Simulation summary

Formula  Symmetry  Method  Reflectance at 450 nm [%]  Reflectance at 550 nm [%]  Reflectance at 633 nm [%]  Reflectance at 650 nm [%]
BaAu4Sn12  No. 204  r²SCAN  65  67  67  67
Nb3W4Mo4  C2/m  r²SCAN  59  57  60  61
SrPd2InGe  No. 129  r²SCAN  43  68  72  72
CuZn2  No. 12  r²SCAN  60  46  70  75
HfAgZn11  No. 12  r²SCAN  61  59  58  58
Ca3Mg2Ga  No. 65  r²SCAN  59  59  60  60
LaAu2InGa  No. 129  r²SCAN  42  58  59  59
Sc3Ni2Si3  No. 63  r²SCAN  42  47  48  48
LiY2AlO  No. 123  r²SCAN  39  44  48  48
BaAu6Ga  R-3m  r²SCAN  55  60  63  63
VMoB3  No. 63  r²SCAN  59  58  60  60
Th6Mn23  No. 225  r²SCAN  54  60  61  61
Mg2Rh3Ir3B4  Pm  r²SCAN  44  46  47  47
ScMgZnAl  No. 216  r²SCAN  55  50  46  48
Zr4Ni3Ir  Pmm2  r²SCAN  50  54  56  57
Co2RuGa3  No. 123  r²SCAN  40  49  52  52
HfAuZn  P-6m2  r²SCAN  51  56  59  58
Ti3Zn2Al4  C2/m  r²SCAN  40  43  44  45
C8H24Br3N4O4Pd  No. 5  r²SCAN+rVV10  9  7  15  19
Zr6AuC4  No. 63  r²SCAN  41  42  43  42
SrAcPt2  Amm2  r²SCAN  48  45  44  44
La2Ga3Si  No. 187  r²SCAN  48  49  51  51
Zr3Co2NiAl3  No. 189  r²SCAN  56  61  60  59
SrScPd2Al4  No. 38  r²SCAN  53  53  54  54